Simulation summary

* ScCu2Au2Sn in Imm2, no. 44: DFT-HSE06 (remark: doubtful: the cell and its end members may not have kept one structure) energy relative to the composition-weighted average of ScCu4Sn and ScAu4Sn in their F-43m forms -60.46 meV/atom